LDA gives tetragonal Cu₂VS₄ (P-42m) a cell volume (7 atoms) of 134.1 Å³.
r²SCAN predicts that B2 VRu (Pm-3m) has a unit cell volume of 26.62 Å³, a number of formula units Z of 1 and a volume per atom of 13.31 Å³.
PBEsol gives orthorhombic TiNbPtSi₃ (Amm2) a volume of the unit cell of 184.5 Å³ and a number of atoms in the cell of 12.
HSE06 gives ScInW2O8 (P-3m1) a unit-cell volume of 224.1 Å³ and a number of atoms in the cell of 12.
r2SCAN+D3(BJ)-ATM gives orthorhombic VRuPtAu (Pmmm) (remark: doubtful) a volume of the unit cell of 59.31 Å³ and a number of formula units Z of 1.
PBEsol predicts that hexagonal Y₃PtGa₃Si₂ (P-62m) has a volume of the unit cell of 168.8 Å³ and a number of formula units Z of 1.
r²SCAN predicts that tetragonal Fe₈As (I4/mmm) has a conventional cell volume of 219.1 Å³ and a number of formula units Z of 2.
r2SCAN+U predicts that FeVF6 (R-3) has a volume of the conventional unit cell (hexagonal axes) of 300.7 Å³ and a number of atoms in the cell of 24.
r²SCAN predicts that MgZrZn2 (Amm2) has a unit-cell volume of 144.2 Å³, a number of atoms in the cell of 8 and a volume per atom of 18.03 Å³.
PET-OMat-S (machine-learned potential) predicts that rhombohedral Li₃SbS₃ (R-3) has a unit cell volume (hexagonal axes) of 870.8 Å³ and a number of atoms in the cell of 42.
rev-vdW-DF2 gives 1T-SnSe2 (P-3m1) a unit cell volume (Z = 1) of 78.77 Å³ and a volume per atom of 26.26 Å³.
r²SCAN predicts that orthorhombic SrLa₃SbSe₄ (Pnma) has a volume of the conventional unit cell (Z = 4) of 1171 Å³.
WC predicts that orthorhombic CdZn₂SSe₂ (Imm2) has a cell volume (Z = 2) of 275.3 Å³.
RPBE gives NbRu2Al (Fm-3m) a unit-cell volume of 240.0 Å³ and a number of atoms in the cell of 16.
PBEsol gives orthorhombic GeBi₂Se₂Te₂ (Imm2) a unit cell volume of 437.5 Å³ and a number of atoms in the cell of 14.
LDA predicts that tetragonal Sr₅MgN₂Sb₂ (I4/mmm) has a volume of the conventional unit cell (Z = 2) of 484.6 Å³.